Calculated properties

## monoclinic Mg1 Na2 O8 P2 Sr1 [P2_1/c, monoclinic]
r2SCAN results
nearest-neighbour P–O distance: 1.52 Å
nearest-neighbour Mg–O distance: 2.01 Å
nearest-neighbour Na–O distance: 2.27 Å
nearest-neighbour Sr–O distance: 2.56 Å

## monoclinic Ag1 Ca5 O6 [C2/m, monoclinic]
r2SCAN results
nearest-neighbour Ca–O distance: 2.29 Å
nearest-neighbour Ag–O distance: 2.33 Å